With r2SCAN, we obtain for Nb2TiUO10 (space group #70) a highest polar longitudinal frequency of 1014 cm-1.

With r²SCAN and HSE06, we obtain for Cu2BiAgF8 (space group #97) a highest polar longitudinal frequency of 556 cm-1.

Calculations on spinel Cr2HgO4 with r²SCAN+U and HSE06 yield a highest polar longitudinal frequency of 663 cm-1.

Calculations on CoZnCa4Si4O14 (space group #81) with r²SCAN+U and HSE06 yield a highest polar longitudinal frequency of 1091 cm-1.